First-principles data

When BaAuAl2Si (I4mm) is calculated with DFT (r2SCAN), the stiffness coefficient c<sub>11</sub> is 116 GPa, the stiffness coefficient c<sub>12</sub> is 54.4 GPa, the stiffness coefficient c<sub>13</sub> is 50.7 GPa, the stiffness coefficient c<sub>33</sub> is 104 GPa, the stiffness coefficient c<sub>44</sub> is 59.0 GPa and the stiffness coefficient c<sub>66</sub> is 49.6 GPa.

When VCrRuAl (F-43m, #216) is calculated with DFT (r2SCAN), the stiffness coefficient c<sub>11</sub> is 305 GPa, the stiffness coefficient c<sub>12</sub> is 125 GPa and the stiffness coefficient c<sub>44</sub> is 134 GPa.

We ran DFT (r2SCAN) on CuGaSiSe<sub>4</sub> (I-4, #82) and found that its stiffness coefficient c<sub>11</sub> is 69.3 GPa, its stiffness coefficient c<sub>12</sub> is 23.3 GPa, its stiffness coefficient c<sub>13</sub> is 38.9 GPa, its stiffness coefficient c<sub>33</sub> is 70.5 GPa, its stiffness coefficient c<sub>44</sub> is 40.3 GPa and its stiffness coefficient c<sub>66</sub> is 30.5 GPa.

When HfZrRuIr (F-43m) is calculated with DFT (r2SCAN), the stiffness coefficient c<sub>11</sub> is 252 GPa, the stiffness coefficient c<sub>12</sub> is 169 GPa and the stiffness coefficient c<sub>44</sub> is 74.7 GPa.